First-principles data

compound & symmetry & theory & remark & result \\
\hline
NaGdTe4 & P4/nbm & r2SCAN+rVV10 shifted to the HSE06 gap & - & theoretical optical absorption onset relative to E_g 0.94 eV; absorption threshold for vertical transitions at α = 10 μm⁻¹ 1.82 eV; α_direct at λ = 589 nm 26 per μm; ideal solar cell efficiency η (thickness L = 0.5 μm, direct absorption) 10.4 % \\
Nb3SeBr7 & P3m1 & r2SCAN+rVV10 shifted to the HSE06 gap & - & theoretical optical absorption onset relative to E_g 0.00 eV; absorption threshold for vertical transitions at α = 10 μm⁻¹ 1.87 eV; α_direct at λ = 589 nm 3.1 per μm; ideal solar cell efficiency η (thickness L = 0.5 μm, direct absorption) 30.3 % \\
Eu2SiO4 & Pnma & r2SCAN shifted to the HSE06 gap & - & theoretical optical absorption onset relative to E_g 0.24 eV; absorption threshold for vertical transitions at α = 10 μm⁻¹ 3.29 eV; α_direct at λ = 589 nm 0.00 per μm; ideal solar cell efficiency η (thickness L = 0.5 μm, direct absorption) 12.6 % \\
ErPN2 & P2_1/m & r2SCAN shifted to the HSE06 gap & 4f levels left out & theoretical optical absorption onset relative to E_g 0.22 eV; absorption threshold for vertical transitions at α = 10 μm⁻¹ 4.17 eV; ideal solar cell efficiency η (thickness L = 0.5 μm, direct absorption) 21.6 % \\
La4CoO8 & Cmmm & r2SCAN+U shifted to the HSE06 gap & - & theoretical optical absorption onset relative to E_g 0.27 eV; absorption threshold for vertical transitions at α = 10 μm⁻¹ 3.20 eV; α_direct at λ = 589 nm 0.00 per μm; ideal solar cell efficiency η (thickness L = 0.5 μm, direct absorption) 8.8 % \\
C15H6BrNO3 & P-1 & r2SCAN+rVV10 shifted to the HSE06 gap & - & theoretical optical absorption onset relative to E_g 0.45 eV; absorption threshold for vertical transitions at α = 10 μm⁻¹ 2.69 eV; α_direct at λ = 589 nm 0.00 per μm; ideal solar cell efficiency η (thickness L = 0.5 μm, direct absorption) 7.4 % \\
Li3Ce3PaSe8 & R-3m & r2SCAN+rVV10 shifted to the HSE06 gap & - & theoretical optical absorption onset relative to E_g 0.13 eV; absorption threshold for vertical transitions at α = 10 μm⁻¹ 3.90 eV; α_direct at λ = 589 nm 6.0 per μm; ideal solar cell efficiency η (thickness L = 0.5 μm, direct absorption) 23.9 % \\
EuLuCuS3 & Cmcm & r2SCAN shifted to the HSE06 gap & - & theoretical optical absorption onset relative to E_g 0.07 eV; absorption threshold for vertical transitions at α = 10 μm⁻¹ 1.71 eV; α_direct at λ = 589 nm 9.3 per μm; ideal solar cell efficiency η (thickness L = 0.5 μm, direct absorption) 29.0 % \\
FrPt2S3 & R-3m & r2SCAN+rVV10 shifted to the HSE06 gap & - & theoretical optical absorption onset relative to E_g 0.04 eV; absorption threshold for vertical transitions at α = 10 μm⁻¹ 2.52 eV; α_direct at λ = 589 nm 0.00 per μm; ideal solar cell efficiency η (thickness L = 0.5 μm, direct absorption) 17.2 % \\
Tl3Mg2PaSe6 & C2/m & r2SCAN+rVV10 shifted to the HSE06 gap & - & theoretical optical absorption onset relative to E_g 0.81 eV; absorption threshold for vertical transitions at α = 10 μm⁻¹ 2.88 eV; α_direct at λ = 589 nm 0.00 per μm; ideal solar cell efficiency η (thickness L = 0.5 μm, direct absorption) 8.5 % \\
La2Fe2S5 & Cmc2_1 & r2SCAN shifted to the HSE06 gap & - & theoretical optical absorption onset relative to E_g 0.15 eV; absorption threshold for vertical transitions at α = 10 μm⁻¹ 2.01 eV; ideal solar cell efficiency η (thickness L = 0.5 μm, direct absorption) 20.8 % \\
Cs2TiSe3 & Cmcm & r2SCAN+rVV10 shifted to the HSE06 gap & - & theoretical optical absorption onset relative to E_g 0.00 eV; absorption threshold for vertical transitions at α = 10 μm⁻¹ 1.82 eV; ideal solar cell efficiency η (thickness L = 0.5 μm, direct absorption) 27.8 % \\
CuSn2TeS3 & R-3m & r2SCAN+rVV10 shifted to the HSE06 gap & - & theoretical optical absorption onset relative to E_g 0.69 eV; absorption threshold for vertical transitions at α = 10 μm⁻¹ 1.45 eV; α_direct at λ = 589 nm 15 per μm; ideal solar cell efficiency η (thickness L = 0.5 μm, direct absorption) 8.1 % \\
C20H18Cr & P21/c & r2SCAN+rVV10 shifted to the HSE06 gap & - & theoretical optical absorption onset relative to E_g 0.02 eV; absorption threshold for vertical transitions at α = 10 μm⁻¹ 2.95 eV; α_direct at λ = 589 nm 0.00 per μm; ideal solar cell efficiency η (thickness L = 0.5 μm, direct absorption) 6.1 % \\
K3PmEr2Te6 & C2/m & r2SCAN+rVV10 shifted to the HSE06 gap & 4f levels left out & theoretical optical absorption onset relative to E_g 0.95 eV; absorption threshold for vertical transitions at α = 10 μm⁻¹ 2.95 eV; α_direct at λ = 589 nm 0.00 per μm; ideal solar cell efficiency η (thickness L = 0.5 μm, direct absorption) 4.1 % \\
Eu2SiSe4 & P21/m & r2SCAN+rVV10 shifted to the HSE06 gap & - & theoretical optical absorption onset relative to E_g 0.12 eV; absorption threshold for vertical transitions at α = 10 μm⁻¹ 2.75 eV; α_direct at λ = 589 nm 4.1 per μm; ideal solar cell efficiency η (thickness L = 0.5 μm, direct absorption) 22.1 % \\
CaYAgSe2S & Cmcm & r2SCAN shifted to the HSE06 gap & - & theoretical optical absorption onset relative to E_g 0.48 eV; absorption threshold for vertical transitions at α = 10 μm⁻¹ 3.36 eV; α_direct at λ = 589 nm 0.00 per μm; ideal solar cell efficiency η (thickness L = 0.5 μm, direct absorption) 7.3 % \\
Rb2CaSn2Se4 & C2/m & r2SCAN+rVV10 shifted to the HSE06 gap & - & theoretical optical absorption onset relative to E_g 0.13 eV; absorption threshold for vertical transitions at α = 10 μm⁻¹ 1.86 eV; ideal solar cell efficiency η (thickness L = 0.5 μm, direct absorption) 28.1 % \\
KNaPdTe2 & Cmc2_1 & r2SCAN+rVV10 shifted to the HSE06 gap & - & theoretical optical absorption onset relative to E_g 0.50 eV; absorption threshold for vertical transitions at α = 10 μm⁻¹ 2.01 eV; ideal solar cell efficiency η (thickness L = 0.5 μm, direct absorption) 17.5 % \\
AgAsP2Se6 & R-3 & r2SCAN+rVV10 shifted to the HSE06 gap & - & theoretical optical absorption onset relative to E_g 0.08 eV; absorption threshold for vertical transitions at α = 10 μm⁻¹ 2.18 eV; α_direct at λ = 589 nm 5.1 per μm; ideal solar cell efficiency η (thickness L = 0.5 μm, direct absorption) 22.9 % \\
Rb2Sn2(NH3) & P21/c & r2SCAN+rVV10 shifted to the HSE06 gap & - & theoretical optical absorption onset relative to E_g 0.19 eV; absorption threshold for vertical transitions at α = 10 μm⁻¹ 2.03 eV; α_direct at λ = 589 nm 21 per μm; ideal solar cell efficiency η (thickness L = 0.5 μm, direct absorption) 22.9 % \\
GaSb & R-3m & r2SCAN+rVV10 shifted to the HSE06 gap & - & theoretical optical absorption onset relative to E_g 0.36 eV; absorption threshold for vertical transitions at α = 10 μm⁻¹ 1.68 eV; α_direct at λ = 589 nm 44 per μm; ideal solar cell efficiency η (thickness L = 0.5 μm, direct absorption) 11.7 % \\
NaFe2Cl8 & C2/m & r2SCAN+U+rVV10 shifted to the HSE06 gap & - & theoretical optical absorption onset relative to E_g 0.17 eV; absorption threshold for vertical transitions at α = 10 μm⁻¹ 1.90 eV; α_direct at λ = 589 nm 7.9 per μm; ideal solar cell efficiency η (thickness L = 0.5 μm, direct absorption) 24.2 % \\
CaLa3Mn4O10 & Pc & r2SCAN+U shifted to the HSE06 gap & - & theoretical optical absorption onset relative to E_g 0.20 eV; absorption threshold for vertical transitions at α = 10 μm⁻¹ 2.01 eV; ideal solar cell efficiency η (thickness L = 0.5 μm, direct absorption) 19.7 % \\
Na2PtIr2S6 & C2/m & r2SCAN shifted to the HSE06 gap & - & theoretical optical absorption onset relative to E_g 0.11 eV; absorption threshold for vertical transitions at α = 10 μm⁻¹ 2.18 eV; α_direct at λ = 589 nm 6.6 per μm; ideal solar cell efficiency η (thickness L = 0.5 μm, direct absorption) 21.7 % \\
C13H10N4O & P-1 & r2SCAN+rVV10 shifted to the HSE06 gap & - & theoretical optical absorption onset relative to E_g 0.07 eV; absorption threshold for vertical transitions at α = 10 μm⁻¹ 3.10 eV; α_direct at λ = 589 nm 0.00 per μm; ideal solar cell efficiency η (thickness L = 0.5 μm, direct absorption) 4.0 % \\
Be2Ge2As3P & C2 & r2SCAN shifted to the HSE06 gap & - & theoretical optical absorption onset relative to E_g 1.16 eV; absorption threshold for vertical transitions at α = 10 μm⁻¹ 2.66 eV; α_direct at λ = 589 nm 0.047 per μm; ideal solar cell efficiency η (thickness L = 0.5 μm, direct absorption) 6.9 % \\
RaGaSiH & P3m1 & r2SCAN shifted to the HSE06 gap & - & theoretical optical absorption onset relative to E_g 0.35 eV; absorption threshold for vertical transitions at α = 10 μm⁻¹ 1.54 eV; α_direct at λ = 589 nm 23 per μm; ideal solar cell efficiency η (thickness L = 0.5 μm, direct absorption) 22.5 % \\
RbAg2PSe4 & I-42m & r2SCAN+rVV10 shifted to the HSE06 gap & - & theoretical optical absorption onset relative to E_g 1.17 eV; absorption threshold for vertical transitions at α = 10 μm⁻¹ 2.89 eV; α_direct at λ = 589 nm 0.027 per μm; ideal solar cell efficiency η (thickness L = 0.5 μm, direct absorption) 6.4 % \\
SrBeNpN3 & P21/m & r2SCAN shifted to the HSE06 gap & - & theoretical optical absorption onset relative to E_g 0.32 eV; absorption threshold for vertical transitions at α = 10 μm⁻¹ 2.79 eV; α_direct at λ = 589 nm 0.00 per μm; ideal solar cell efficiency η (thickness L = 0.5 μm, direct absorption) 7.3 % \\
Pb2Se5 & P1 & r2SCAN+rVV10 shifted to the HSE06 gap & - & theoretical optical absorption onset relative to E_g 0.26 eV; absorption threshold for vertical transitions at α = 10 μm⁻¹ 1.87 eV; α_direct at λ = 589 nm 24 per μm; ideal solar cell efficiency η (thickness L = 0.5 μm, direct absorption) 18.8 % \\
C24H14O & P2_1 & r2SCAN+rVV10 shifted to the HSE06 gap & - & theoretical optical absorption onset relative to E_g 0.03 eV; absorption threshold for vertical transitions at α = 10 μm⁻¹ 2.70 eV; α_direct at λ = 589 nm 0.00 per μm; ideal solar cell efficiency η (thickness L = 0.5 μm, direct absorption) 9.0 % \\